P2 Se7 W1 in P-1, #2 was studied in r2SCAN+rVV10, where its theoretical band gap Eg equals 0.49 eV. Within DFT (LDA), In2 N5 Sc2 Y1 in R3m, #160 is found to have a theoretical band gap Eg of 1.12 eV.